{"formula": "Mg2Ni2Ta2O9", "sg": "P-3c1", "case": "(0001) surface", "xc": "r2SCAN+U", "E_surf [J/m2]": 1.27}
{"formula": "Ba₂VSe₄ (010)", "sg": "P2₁/m", "case": "Se-terminated, with Ba₂VSe₂ beneath", "xc": "r2SCAN+rVV10", "E_surf [J/m2]": 0.42}